First-principles data

| Compound | Space group | Case | Functional | Remark | Result |
|---|---|---|---|---|---|
| Rb4PdSbCl12 | No. 123 | - | r2SCAN+rVV10 | - | magnitude of CQ(Sb) 14.2 MHz; highest Sb NQR frequency 4.27 MHz |
| FePd7Cu4 | No. 164 | - | r²SCAN | - | Vzz at the Fe nucleus -2.22 ×10²¹ V/m²; asymmetry parameter of the electric field gradient at Fe 0.00 |
| Mn2O(PO4) | No. 15 | - | HSE06 | - | max abs(m) in Mn atomic spheres 4.24 Bohr magnetons |
| diarsenic pentaselenide | No. 43 | - | r2SCAN+rVV10 | - | average Bader volume per As atom 24.7 Å³; average Bader volume per Se atom 33.0 Å³ |
| VFe3Pt12 | P4/mmm | - | r²SCAN | - | total DOS at the Fermi energy calculated with SOC 0.72 per eV per atom; cohesion energy calculated with SO coupling 5.36 eV/atom |
| Ga3Tc(NO2)4(NO3)16 | I-4 | - | r2SCAN+rVV10 | - | cell volume per atom 11.9 A^3/atom |
| CrB-type nickel monoboride | - | - | r²SCAN | - | G-modulus 121 GPa; elastic modulus 318 GPa |
| BaTlBi | No. 156 | - | r2SCAN+rVV10 | - | average Ba Bader charge 1.26 e; average Tl Bader charge -0.28 e; average Bi Bader charge -0.98 e |
| Na2AuCoO4 | No. 6 | at 4 gigapascals | PET-OMat-S+D3(BJ) (machine-learned potential) | - | cell volume per atom 12.7 A^3/atom |
| Pd2AuSb | No. 225 | - | r²SCAN | - | unscreened free-carrier plasma energy ħω_p 6.50 eV; energy of the lowest plasmon mode 11.64 eV; solar-weighted absorptance of an optically thick sample 37 %; T_lum (film thickness 10 nm) 23 %; mean ε2 over 800–2500 nm (interband only, no Drude term) 21 |
| TlAgZnF6 | No. 163 | - | r²SCAN | - | constant-volume specific heat capacity at 298 K 0.408 kJ/(kg K) |
| Ga2Al2AsBi3 | No. 156 | - | PET-OMat-S (machine-learned potential) | metallic, and in good metals electrons carry most of the heat; the lattice part leaves out scattering by electrons, so may be too high | lowest optical-branch frequency at the BZ center (negative for an imaginary mode) 27.26 cm⁻¹; average lattice thermal conductivity at room temperature 5.862 W m-1 K-1; κ_lat ⊥ c at room temperature 6.196 W m-1 K-1; κL,c(300 K) 5.192 W m-1 K-1; orientation-averaged phonon thermal conductivity at room temperature for isotopically pure material 5.874 W m-1 K-1 |
| RbCd(CO3)F | No. 187 | free holes | r2SCAN with spin–orbit coupling | The holes are so heavy that they may hop rather than move in bands, which the calculation assumes | Seebeck coefficient (1e+18 cm⁻³ doping, 600 K) 860 μV K⁻¹; Seebeck coefficient (1e+19 cm⁻³ doping, 600 K) 661 μV K⁻¹; Seebeck coefficient (1e+20 cm⁻³ doping, 600 K) 463 μV K⁻¹; Seebeck coefficient (1e+21 cm⁻³ doping, 600 K) 267 μV K⁻¹ |
| P63/mmc Zn(10-10) on Pca21 HfO2(110) | - | - | r2SCAN+rVV10 | - | minimum distance across the interface d_min 1.97 Å; interface dipole (ID) 1.23 eV |
| InGaSb2 | No. 65 | - | PBEsol | - | heat of formation 0.09 eV/atom |
| Rb4AgZn3F12 | No. 229 | - | r²SCAN | - | colour parameter L* 21; colour parameter a* 2; color parameter b* 2; metric chroma C*ab 3 |
| MgCdZn2Te4 | No. 121 | - | r²SCAN | - | cell volume per atom 31.6 A^3/atom |
| Tl2SrUBr8 | P-1 | - | r2SCAN+U shifted to the HSE06 gap | - | calculated optical absorption onset relative to Eg 0.06 eV; E_onset (direct absorption, α = 10/μm) 4.94 eV; optical absorption coefficient for vertical transitions at a wavelength of 589 nm 0.00 per μm; theoretical maximum power conversion efficiency of a 0.5 μm thick solar cell from direct absorption 5.3 % |
| cubic ScPtSb(110) on a tetragonal Cu2ZnGeS4(110) substrate | - | - | r2SCAN+rVV10 with HSE06 band edges | - | VBO (film relative to the substrate) 1.56 eV; CBO (film relative to the substrate) 0.68 eV |
| K2LiScBr6 | No. 127 | - | PET-OMat-S+D3(BJ) (machine-learned potential) | - | heat of formation -1.94 eV/atom |
| CaB2C2 | I4/mcm | electrons | r2SCAN with spin–orbit coupling | The undoped crystal's own electrons and holes change the coefficient by 10 μV/K or more up to 10¹⁸ per cm³ at 600 K and up to 10¹⁹ at 900 K, and the second set's often at heavier doping and lower temperature too. Those values hang on the gap, and on giving electrons and holes the same relaxation time. r2SCAN usually makes a gap too narrow. HSE06 gives these bands a gap of 0.98 eV | Seebeck coefficient (1e+18 cm⁻³ doping, 300 K) -507 μV K⁻¹; Seebeck coefficient (1e+19 cm⁻³ doping, 300 K) -311 μV K⁻¹; Seebeck coefficient (1e+20 cm⁻³ doping, 300 K) -133 μV K⁻¹; Seebeck coefficient (1e+21 cm⁻³ doping, 300 K) -38 μV K⁻¹ |
| Hf2TiPt9 | No. 164 | biaxially strained by -0.75% in the (0001) plane | PBEsol | - | lowest optical-branch frequency at the BZ center (negative for an imaginary mode) 73.91 cm⁻¹ |
| Ca2Pt2Au | C2/c | - | r²SCAN | - | calculated band-gap energy (incl. SOC) 0.00 eV |
| Ba4GeBr4(001) slab | No. 12 | 10.0 Å thick film | PBEsol | - | surface energy γ 0.11 J m-2 |
| zinc-blende GaP | F-43m | P vacancy | r²SCAN | v_P(-3) can rearrange into a lower defect; v_P can rearrange into a lower defect; a lower state of v_P(-3) may be missing | (−1/−3) charge transition level above the VBM 1.74 eV |
| Cu2CdGeTeSe3 | Cm | - | r2SCAN with spin–orbit coupling | The undoped crystal's own electrons and holes change the coefficient by 10 μV/K or more up to 10¹⁸ per cm³ at 300 K, up to 10¹⁹ at 600 K and up to 10²⁰ at 900 K, and the second set's often at heavier doping and lower temperature too. Those values, of which some even have their sign reversed, hang on the gap, and on giving electrons and holes the same relaxation time. r2SCAN usually makes a gap too narrow. HSE06 gives these bands a gap of 0.72 eV | electrical conductivity divided by relaxation time (undoped, third-best conducting axis, 300 K) 0.086 ×10¹⁸ per Ω m s; electrical conductivity divided by relaxation time (undoped, third-best conducting axis, 600 K) 0.58 ×10¹⁸ per Ω m s; electrical conductivity divided by relaxation time (undoped, third-best conducting axis, 900 K) 1.6 ×10¹⁸ per Ω m s |
| Ta2Co/diamond(001) Schottky junction | - | - | r²SCAN | - | specific interfacial energy 3.50 J m-2 |
| trigonal MgO2H2(0001) on a rhombohedral Sb2Te2Se(0001) substrate | - | - | r2SCAN+rVV10 with HSE06 band edges | - | VBO (film relative to the substrate) -1.03 eV; CBO (film relative to the substrate) 5.31 eV |
| LiSmGe | No. 189 | free holes | HSE06 | - | Seebeck coefficient (1e+21 cm⁻³ doping, 600 K) 78 μV K⁻¹ |
| LaScTa2O8 | No. 5 | - | PBEsol | - | lowest optical-branch frequency at the BZ center (negative for an imaginary mode) 81.93 cm⁻¹; one-third of the trace of the high-frequency dielectric tensor 5.118; n_avg (long-wavelength limit, mean over directions) 2.262 |
| Ag5ZnAl6 | No. 65 | - | r²SCAN | - | interband part of Im ε(ω) at a photon energy of 3 eV 11; interband part of Im ε(ω) at a photon energy of 5 eV 2.6 |
| VSiC2 | No. 156 | uniaxial strain ε = +0.5% along [11-20] | r2SCAN+D3(BJ)-ATM | - | electronic density of states near the Fermi level (within about 0.4 eV) 0.357 states/eV per atom |